{"formula": "Mo1 O6 Zr1", "sg": "#25", "xc": "GGA-PBEsol", "volume of the conventional unit cell (Z = 1) [Å³]": 123.7}
{"formula": "B2 Hf1 Ru1", "sg": "#62", "xc": "r2SCAN meta-GGA", "cell volume V [Å³]": 179.8, "number of atoms in the cell": 16, "volume per atom [Å³]": 11.24}
{"formula": "Ag2 Ga1 Ge1 Sr1", "sg": "#107", "xc": "r2SCAN+D3(BJ)-ATM", "cell volume (10 atoms) [Å³]": 212.9}
{"formula": "C1 Fe2 La2 Si2", "sg": "#12", "xc": "r2SCAN meta-GGA", "cell volume V (14 atoms) [Å³]": 248.6}
{"formula": "hexagonal YAlO3", "sg": "P63/mmc", "xc": "rev-vdW-DF2", "cell volume V (10 atoms) [Å³]": 118.6}
{"formula": "VNi2Al", "sg": "P4/mmm", "xc": "vdW-DF-cx", "unit cell volume (Z = 1) [Å³]": 46.81}
{"formula": "cubic PbHfO3", "sg": "#221", "xc": "GGA-PBEsol", "volume of the conventional unit cell [Å³]": 69.22, "number of formula units Z": 1}
{"formula": "Cr2 Hf1 In1", "sg": "#123", "xc": "PET-OMat-S (machine-learned potential)", "remark": "not the ground state", "unit cell volume (4 atoms) [Å³]": 67.59}
{"formula": "Ag4 B3 C1", "sg": "#187", "xc": "SevenNet-0 (machine-learned potential)", "unit-cell volume (Z = 1) [Å³]": 100.9}
{"formula": "In2 Pd5", "sg": "#66", "xc": "PET-OMat-S (machine-learned potential)", "cell volume V (28 atoms) [Å³]": 482.9}
{"formula": "Cd3 S1 Se2", "sg": "#156", "xc": "GGA-PBEsol", "unit-cell volume [Å³]": 324.6, "number of atoms in the cell": 12}
{"formula": "O10 Sn2 Ti3", "sg": "#113", "xc": "r2SCAN meta-GGA", "unit cell volume (Z = 2) [Å³]": 332.4, "volume per atom [Å³]": 11.08}